At the HSE06 level, Na₃ClI₂ [Imm2] shows a volume of the conventional unit cell (Z = 2) of 473.0 Å³.